Task: estimate the DFT-r2SCAN result for AlSrSiH in P3m1.
Answer: conventional cell volume 76.56 Å³ and number of formula units Z 1